Crystal; Space group; System; Functional; Result
HfNiRhIr; Pmmm, No. 47; -; r2SCAN; "CIELAB lightness 76; CIELAB red-green coordinate a* 0.00; CIE b* -8; chroma C* 8"
FeCo7; P4/mmm, No. 123; -; r2SCAN; "slope of ln(magnetic moment) vs. ln(volume) 0.42; bulk modulus under hydrostatic loading 208 GPa"
Zr5Sn; Cmmm, No. 65; -; PET-OMat-S (machine-learned potential); softest optical mode frequency at q = 0 (negative if unstable) 98.18 1/cm
Ru2Al3; I4/mmm; -; r2SCAN; average volume per atom 13.5 Å3/atom
Mn2ZnGe; P4/mmm, No. 123; -; r2SCAN; "Fermi-level DOS projected onto Mn 3d orbitals (per eV per Mn atom) 0.42; Fermi-level DOS projected onto Zn 3d orbitals (per eV per Zn atom) 0.009; Fermi-level DOS projected onto Ge 4s orbitals (per eV per Ge atom) 0.015; Fermi-level DOS projected onto Ge 4p orbitals (per eV per Ge atom) 0.21"
orthorhombic barium disilicide(1 0 0); -; Ba termination above Si; r2SCAN; change in distance of the outermost Ba atoms from the slab midplane on relaxation -0.20 Å
thorium diboride; P6/mmm, No. 191; -; r2SCAN; "density 10.32 g/cm³; energy relative to competing phases 60 meV per atom; cohesive energy of the solid 6.59 eV/atom; electronic density of states at the Fermi level N(EF) 0.24 per eV per atom"
RuRh2Pt; I-4m2, No. 119; -; r2SCAN; "CIELAB lightness 91; CIELAB red-green coordinate a* 0.00; CIE b* 1; chroma C* 1"
cesium hexachlorocerate(IV); P-3m1, No. 164; (0001) surface, Cs termination above 3 Cl, from the bulk band edges; r2SCAN+rVV10; E_vac − E_CBM 5.36 eV
Cu3SnS4; P-43m, No. 215; -; r2SCAN; bulk modulus K 81 GPa
Y5P4Te; Immm, No. 71; -; r2SCAN; "elastic modulus c44 43.8 GPa; elastic modulus c55 85.2 GPa; elastic modulus c66 46.0 GPa"
Cd4BeTe5; I-4, No. 82; -; derived from HSE06, and from the study of doping limits (r2SCAN+rVV10, against HSE06's band edges); separation of the n-type and p-type Fermi-level pinning energies 2.15 eV